Calculated properties

crystal; space group; method; remark; result
BaZnSi; No. 187; PBEsol; -; "unit cell volume 76.98 Å³; number of atoms in the cell 3; volume per atom 25.66 Å³"
LiSrMgGaSe4; I-4; r²SCAN; -; "cell volume V 397.3 Å³; number of formula units Z 2; volume per atom 24.83 Å³"
SnGe2Se3; Cm; PBE; -; "unit cell volume 304.9 Å³; number of atoms in the cell 12"
AgMg₄ScS₆; No. 70; r²SCAN; -; volume of the unit cell (96 atoms) 1743 Å³
Lu₃NiO₆; No. 36; r2SCAN+U; -; "volume of the unit cell 497.2 Å³; number of atoms in the cell 40; volume per atom 12.43 Å³"
Mo; Im-3m; rSCAN; -; unit cell volume (2 atoms) 31.18 Å³
CaSb2SnO6; R3; r²SCAN; doubtful; conventional cell volume (hexagonal axes, Z = 3) 493.9 Å³
CsNi(SeO₄)₂; No. 148; r2SCAN+U; -; "volume of the unit cell (hexagonal axes) 573.8 Å³; number of atoms in the cell 36; volume per atom 15.94 Å³"
NbPt₂Co; No. 123; HSE06; -; conventional cell volume (Z = 1) 56.87 Å³
AgMg₂InTe₄; No. 82; r2SCAN+rVV10; -; "cell volume V 534.7 Å³; number of atoms in the cell 16; volume per atom 33.42 Å³"
antifluorite Na₂Te; -; rev-vdW-DF2; -; cell volume V (12 atoms) 382.8 Å³
ZnGeN₂; No. 166; PBEsol; -; conventional cell volume (hexagonal axes, 12 atoms) 114.1 Å³
ordered CoSi₀.₇₅Ge₀.₂₅; No. 8; PET-OMat-S (machine-learned potential); -; volume of the conventional unit cell (16 atoms) 197.1 Å³
CaZnAg₄; No. 216; rSCAN; -; cell volume (Z = 4) 476.3 Å³
ScNiAl; No. 74; r²SCAN; -; "volume of the unit cell 184.3 Å³; number of atoms in the cell 12; volume per atom 15.36 Å³"
CuInF2Cl2; P4mm; LDA; doubtful: it relaxed to a cell whose proportions differ from the given one's by over 8%; volume of the conventional unit cell (Z = 1) 88.42 Å³